Crystal  Space group  observed  Functional  Result
Ca6La6O3(BO3)8  P-62m  -  DFT-r2SCAN  density 4.54 g/cm³; energy above competing phases 17 meV/atom; cohesive energy 6.73 eV/atom
Sr₂InN  #63  -  DFT-r2SCAN  density 4.83 g/cm³; energy above competing phases 18 meV/atom; cohesive energy 3.34 eV/atom; states at Fermi level 0.36 per eV per atom
Nb₃TeI₇  #186  -  r2SCAN+rVV10  density 6.06 g/cm³; energy above competing phases -39 meV/atom; cohesive energy 3.68 eV/atom
BaAg(CN)3  P4/nmm  -  DFT-r2SCAN  density 3.54 g/cm³; energy above competing phases 334 meV/atom; cohesive energy 5.40 eV/atom
TlF  #167  TlF (Pbcm): density 8.23 g/cm³ (277 K)  optB86b-vdW  density 7.74 g/cm³
CaMgCd  #129  -  DFT-r2SCAN  density 3.57 g/cm³; energy above competing phases 20 meV/atom; cohesive energy 1.88 eV/atom; states at Fermi level 0.58 per eV per atom
Ca₂MnFeSn₂  #115  -  DFT-r2SCAN  density 4.83 g/cm³; energy above competing phases 131 meV/atom; cohesive energy 3.49 eV/atom; states at Fermi level 0.33 per eV per atom
BaTeF₆  #6  -  DFT-r2SCAN  density 4.84 g/cm³; cohesive energy 4.16 eV/atom